According to r2SCAN, La6CrO12 in R-3 has a C11 of 196 GPa, a C12 of 107 GPa, a C13 of 87.2 GPa, a C33 of 196 GPa, a C44 of 50.7 GPa and a C14 of -0.5 GPa.
At the r2SCAN level, Rh2InAs in P21/c shows a ΔE_f of -0.5 eV per atom.